Calculated properties

Calculations on Au2 Pu1 Zn1 (space group R-3m) with r2SCAN meta-GGA yield an Au–Zn nearest-neighbor distance of 2.65 angstrom and a Pu–Au nearest-neighbor distance of 3.00 angstrom.
With HSE06+SOC, we obtain for scandium sesquitelluride (Sc2Te3) (space group P-31c) an intrinsic Seebeck coefficient along the a axis at 300 K of 466 uV/K, an intrinsic Seebeck coefficient along the a axis at 600 K of 248 uV/K, an intrinsic Seebeck coefficient along the a axis at 900 K of 184 uV/K, an intrinsic Seebeck coefficient along the c axis at 600 K of 446 uV/K and an intrinsic Seebeck coefficient along the c axis at 900 K of 309 uV/K.
With r2SCAN meta-GGA, we obtain for Mn1 Ni9 Sb2 (space group P4/mmm) a magnitude of the Sb quadrupole coupling constant of 32.9 MHz and a highest pure quadrupole resonance frequency of antimony of 9.86 MHz.
With r2SCAN+rVV10, we obtain for a Ta2Se3(10-1) (P21/m)/InGaP2(100) (P-4m2) [zincblende (110)] stack (remark: this method failed a lab check: work of separation) a work of interfacial separation of 0.383 J/m2.
With r2SCAN meta-GGA, we obtain for Al10 Ba3 O20 Pt1 (space group C2/m) a mean on-site interatomic force constant (IFC) for Ba of 102 N/m, a mean on-site interatomic force constant (IFC) for Pt of 817 N/m, a mean on-site interatomic force constant (IFC) for Al of 417 N/m and a mean on-site interatomic force constant (IFC) for O of 277 N/m.
Calculations on Cd2 S5 Te1 Zn4 (space group P3) with r2SCAN meta-GGA yield a hole eff. mass (directional harmonic avg.) of 0.418 m_e.
With r2SCAN meta-GGA, we obtain for P2 S8 Zn3 (space group P-4n2) a static relative permittivity of 8.4.
With r2SCAN+rVV10, we obtain for Ba1 Bi2 Mo2 O16 W2 (space group C2/c) (spin polarization neglected) a shear modulus G of 27.1 GPa and a tensile modulus of 68.7 GPa.
Calculations on the (100) surface of As1 Hg1 Na1 (space group Pnma) with r2SCAN meta-GGA yield a surface formation energy of 0.31 J/m2.
Calculations on Ag1 Co4 Nb1 (space group F-43m) with r2SCAN meta-GGA yield an avg. Bader vol. (Nb) of 13.9 Å^3, an avg. Bader vol. (Co) of 11.8 Å^3 and an avg. Bader vol. (Ag) of 16.0 Å^3.
Calculations on Co3 La5 Y1 (space group C2/m) with r2SCAN meta-GGA yield a La–Co nearest-neighbor distance of 2.64 angstrom and an Y–Co nearest-neighbor distance of 2.72 angstrom.
With r2SCAN meta-GGA, we obtain for Zr5Sn2C3 (space group R-3m) an elastic constant C11 of 286 GPa, an elastic constant C12 of 81.6 GPa, an elastic constant C13 of 83.2 GPa, an elastic constant C33 of 277 GPa, an elastic constant C44 of 102 GPa and an elastic constant C14 of -1.2 GPa.
With DFT (PBEsol), we obtain for SrHfO3 (space group R3c) (on the lattice of SrTiO3) a lowest optical phonon frequency at Γ (imaginary shown as negative) of -98.82 1/cm, a relative permittivity εr (electronic contribution, averaged over directions) of 4.545, a long-wavelength index of refraction (isotropic average) of 2.132 and a signed birefringence (nε − nω) of -0.040.
Calculations on F6 Ni2 Zn1 (space group P42/mnm) with r2SCAN+U and HSE06 yield a static relative permittivity of 5.6.
With r2SCAN+rVV10, we obtain for Ac1 Ce2 K3 S6 (space group C2/m) an electron density-of-states effective mass of 7.8 m_e, a conduction band effective density of states Nc at 300 K of 5.5e+20 cm^-3, an energy difference from the first conduction band to the next with the same spin of 0.00 eV, a valence-band density-of-states effective mass of 31 m_e, an effective DOS Nv (T = 300 K) of 4.3e+21 cm^-3 and a spacing between the uppermost valence band and the next one of like spin of 2.05 eV.
With r2SCAN meta-GGA, we obtain for Au4 Cd1 K2 S4 (space group Ibam) a linear strain along a (%) per 1% increase in volume of 0.18, a percent change in lattice parameter b per 1% change in volume of 0.51 and a percent expansion of the c axis for 1% volume expansion of 0.31.
With r2SCAN+rVV10, we obtain for amorphous Zr70La30 oxide (remark: a learned potential made the glass) a mean Born effective charge of lanthanum of 4.29 e, a mean Born effective charge of oxygen of -2.62 e and a mean Born effective charge of zirconium of 5.08 e.
Calculations on Ge5 Mn6 (space group C2/m) with r2SCAN meta-GGA yield a volume per atom of 14.9 Å^3/atom.
Calculations on C8H10N4NiO6S2 (space group P-1) with r2SCAN+rVV10 yield a shear modulus G of 15.3 GPa, a tensile modulus of 40.1 GPa, a Poisson's ratio of 0.31, a volumetric mass density of 2.13 g cm⁻³, a bulk modulus B of 29.5 GPa and an elastic anisotropy index Aᵁ of 6.1.
Calculations on Dy2S3 (space group Pnma) with r2SCAN meta-GGA yield an energy separation between the two highest valence bands of 0.00 eV.
With r2SCAN meta-GGA, we obtain for N3 Ti1 W1 (space group C2/m) a volumetric mass density of 9.26 g cm⁻³, a cohesive energy Ec of 6.43 eV per atom and a Fermi-level density of states of 0.17 per eV per atom.
With HSE06 hybrid DFT, we obtain for Cu1 Sc1 Se2 (space group R-3m) a volumetric mass density of 4.365 g cm⁻³, an avg. NN distance rNN of 2.377 angstrom, a lattice parameter a of 3.972 angstrom, a length of lattice vector c of 22.25 angstrom and a ⟨d⟩ from the Sc site to its 6 NNs of 2.710 angstrom. In the lab, Cu1 Sc1 Se2 (trigonal, P-3) shows a density of 5.39 g/cm³ (X-ray).
Calculations on O incorporated on the P sublattice (O_P) in Cd1 P1 Sb1 Sn1 (space group Cc) (in the growth regime where the defect forms most readily) with r2SCAN+rVV10 with HSE06 band edges (remark: further charges may be stable) yield a formation energy with the Fermi level at midgap of 2.00 eV.
With r2SCAN+rVV10, we obtain for Ba4 Cl1 Se3 (space group I4/mmm) an electronic DOS at the Fermi energy of 0.27 per eV per atom.
With r2SCAN+SOC, we obtain for Cr1 Rh4 Ru1 (space group C2/m) a MAE per unit volume of 0.64 MJ/m³, a magneto-crystalline anisotropy energy E_MCA of 0.32 meV per magnetic atom and a total spin magnetisation (μ₀M_spin) of 0.16 T.
With DFT (PBEsol), we obtain for Ge2 Mg1 Rh2 Sr1 (space group P-3m1) a heat of formation of -0.69 eV per atom.
With r2SCAN+rVV10, we obtain for Bi1 K5 O1 (space group Immm) a formation energy relative to the convex hull of 46 meV/atom, a cohesive energy Ec of 2.19 eV per atom, a volumetric mass density of 2.96 g cm⁻³ and an E_form (SOC) of -0.758 eV per atom.
Calculations on a NiSb2(010) (Pnnm)/Ta(110) (Im-3m) stack, lattice match 2 with r2SCAN+rVV10 yield a work of interfacial separation of 2.61 J/m2, a shortest distance across the interface of 2.65 angstrom and a contact potential difference Φ(film) − Φ(substrate) of -0.393 eV.
With r2SCAN+D3(BJ)-ATM, we obtain for the (110) surface of Al4 Ir5 W1 (space group P4/mmm) (8.2 Å thick film) (remark: doubtful) a density of states N(E) averaged over approximately EF ± 0.2 eV of 0.530 states/eV per atom.
With r2SCAN+rVV10, we obtain for Ag1 Hf1 S1 Se2 Tl1 (space group P21/m) a heat of formation of -1.00 eV per atom.
With DFT (PBEsol), we obtain for Cu1 Pd3 Sc4 (space group P4/mmm) a heat of formation of -0.75 eV per atom.
Calculations on Na2PtO2(001) (Immm) grown on MgWO4(010) (P2/c) with r2SCAN+rVV10 with HSE06 band edges yield a valence-band offset (film minus the substrate) of 2.44 eV and a conduction-band offset (film minus the substrate) of 0.82 eV.